First-principles data

We ran r²SCAN+U on MgMnTi(PO4)3 [Cc] and found that its m* of holes at 4° from the normal to (100) is 2.2 m_0, its m_h* along b is 3.9 m_0 and its valence-band hole effective mass at an angle of 4° to c is 4.3 m_0.
We ran r²SCAN on MgIr3 [Imm2, no. 44] and found that its volume per atom is 14.4 Å3/atom.
As measured, ZnSiP2 (I-42d) has a formation enthalpy of -123.9 kJ/mol. When chalcopyrite ZnSiP2 is calculated with HSE, the E_form is -0.39 eV/atom.
We ran r²SCAN on Pd8BiAs2 [P-1, no. 2] and found that its N(E_F) is 0.32 per eV per atom.